Simulation summary

Zr3RhAu2Al3 (P-62m) | r²SCAN | unit-cell volume (9 atoms): 162.7 Å³
MgCdCl4 (P2/c) | MACE-MPA-0+D3(BJ) (machine-learned potential) | unit cell volume (12 atoms): 277.8 Å³
ZrNi8BeSi4 (I4/mcm) | r²SCAN | unit cell volume: 640.6 Å³ | number of formula units Z: 4
Nd2NiGe3 (Imm2) | r²SCAN | unit cell volume: 253.2 Å³ | number of formula units Z: 2